At the HSE06 with spin–orbit coupling level, n-type carriers in Ba3In2O5F2 [I4/mmm, #139] shows a Seebeck coefficient at room temperature and a carrier concentration of 1e+18 cm⁻³ of -377 uV/K, a Seebeck coefficient at room temperature and a carrier concentration of 1e+19 cm⁻³ of -190 uV/K and a Seebeck coefficient at room temperature and a carrier concentration of 1e+20 cm⁻³ of -61 uV/K.